Computed values

[r2SCAN+U] NiTeO4 (P21/c, No. 14): relative volume change on filling with lithium = 42.1 %, V_avg for Li intercalation = 2.42 V, energy of the Li-filled structure relative to competing phases = 175 meV per atom, moles of Li atoms taken up per mole of host formula units = 2, mean lithium binding energy at interstitial sites = 2.42 eV